Calculated properties

| crystal | symmetry | case | functional | remark | ΔE_sub [eV] |
|---|---|---|---|---|---|
| geikielite (MgTiO3) | - | substitutional indium on the magnesium site, 1 out of 8 | r2SCAN | - | 4.2 |
| Bi2Sb2Te3 | R-3m | Pb substituting for Bi, 1 in 8 | LDA | doubtful: it includes the strain energy of another functional's geometry | 0.3 |
| cubic Ti3Pt | Pm-3n, no. 223 | substitutional gold on the platinum site, 1 out of 8 | r2SCAN | - | 1.2 |
| cubic Cs4HF3 | Pm-3m, no. 221 | substitutional oxygen on the fluorine site, 1 out of 12 | SevenNet-l3i5 (machine-learned potential) | - | 3.7 |
| UIr2 | Fd-3m | Y substituting for U, 1 in 8 | SevenNet-0 (machine-learned potential) | - | -0.7 |
| rhombohedral Mg2Pd3Sn2 | R3m, no. 160 | substitutional lithium on the palladium site (site 2 of 3), 1 out of 12 | SCAN | doubtful: it includes the strain energy of another functional's geometry | 1.0 |
| triclinic NbS3 | - | substitutional silicon on the sulfur site (site 4 of 6), 1 out of 24 | rVV10 | - | 2.6 |
| rhombohedral YTl2InBr6 | R3, no. 146 | substitutional cadmium on the indium site, 1 out of 4 | PBEsol | - | 1.0 |
| cubic Sc3SiC | Pm-3m, no. 221 | substitutional indium on the silicon site, 1 out of 7 | HSE06 | doubtful: it includes the strain energy of another functional's geometry | -0.3 |
| tetragonal PtNi2CuAl4 | P4mm, no. 99 | substitutional germanium on the aluminum site (next to 6 Al and 8 Ni), 1 out of 16 | r2SCAN | - | 1.3 |
| tetragonal RbLiTe | P4/nmm, no. 129 | substitutional barium on the rubidium site, 1 out of 16 | MS1 | doubtful: it includes the strain energy of another functional's geometry | 0.7 |
| tetragonal PtPdAgGa | P4mm, no. 99 | substitutional aluminum on the gallium site, 1 out of 8 | HSE06 | - | -0.8 |
| trigonal TiSi2 | P3212, no. 153 | substitutional tin on the titanium site, 1 out of 9 | PET-MAD-S 1.6 (machine-learned potential) | - | 4.5 |
| tetragonal AgGa6Sn | P4/mmm, no. 123 | substitutional magnesium on the silver site, 1 out of 4 | PBEsol | - | -0.5 |
| orthorhombic ordered CdS0.75Se0.25 | Pmn21, no. 31 | substitutional aluminum on the cadmium site (site 1 of 3), 1 out of 16 | N12 | doubtful: it includes the strain energy of another functional's geometry | 0.2 |
| tetragonal Hf4IrPd | P4/mcc, no. 124 | substitutional nickel on the palladium site, 1 out of 4 | PBEsol | - | 0.5 |
| CrB-type YSi | Cmcm, no. 63 | substitutional hafnium on the yttrium site, 1 out of 16 | r2SCAN+SOC | doubtful: it includes the strain energy of another functional's geometry | 0.7 |
| orthorhombic Mo4Cr3 | Cmmm, no. 65 | substitutional tungsten on the molybdenum site (14-fold site), 1 out of 16 | LDA | doubtful: it includes the strain energy of another functional's geometry | 0.0 |
| Sr2MgIn7 | P-4m2 | Sn substituting for In (site 2 of 5), 1 in 28 | MS-PBEl | doubtful: it includes the strain energy of another functional's geometry | 0.2 |
| monoclinic SrNb2O6 | - | substitutional sulfur on the oxygen site (site 5 of 6), 1 out of 24 | MACE-MPA-0+D3(BJ) (machine-learned potential) | - | 3.7 |
| trigonal Hf3S5Te | P3m1, no. 156 | substitutional chlorine on the sulfur site (site 3 of 5), 1 out of 20 | LDA | doubtful: it includes the strain energy of another functional's geometry | -0.2 |
| orthorhombic OsCl4 | Cmmm, no. 65 | substitutional bismuth on the osmium site, 1 out of 6 | LDA | doubtful: it includes the strain energy of another functional's geometry | -1.6 |
| tetragonal Nb2Pt9Au | P4/mmm, no. 123 | substitutional tantalum on the niobium site, 1 out of 8 | PBEsol | - | -0.3 |
| tetragonal HfRh2Ga | I4/mmm, no. 139 | substitutional platinum on the rhodium site, 1 out of 16 | HSE06 | - | 0.2 |
| tetragonal Ag5PO4Te | P4/nmm, no. 129 | substitutional bismuth on the tellurium site, 1 out of 4 | MS0 | doubtful: it includes the strain energy of another functional's geometry | 0.9 |
| rhombohedral Ti3Ni4 | R-3, no. 148 | substitutional iron on the nickel site (8-fold site), 1 out of 16 | SOGGA11 | doubtful: it includes the strain energy of another functional's geometry | 0.1 |
| zinc-blende GaSb | F-43m, no. 216 | substitutional sodium on the gallium site, 1 out of 16 | r2SCAN+D3(BJ) | - | 1.7 |
| orthorhombic TiCoGe | Pnma, no. 62 | substitutional gallium on the germanium site, 1 out of 8 | PBEsol | - | 0.7 |
| tetragonal Cu3Zn | I4/mmm, no. 139 | substitutional gallium on the zinc site, 1 out of 9 | HSE06 | - | -0.2 |
| A15 Cr3Si | - | substitutional indium on the chromium site, 1 out of 24 | r2SCAN+rVV10 | - | 3.8 |
| Mg3Nb2O8 | C2/m | Cl substituting for O (next to 1 Nb), 1 in 16 | r2SCAN | - | 3.2 |
| tetragonal Cs2PbGeBr6 | I4/mmm, no. 139 | substitutional chlorine on the bromine site, 1 out of 18 | r2SCAN+rVV10 | doubtful: it includes the strain energy of another functional's geometry | -0.2 |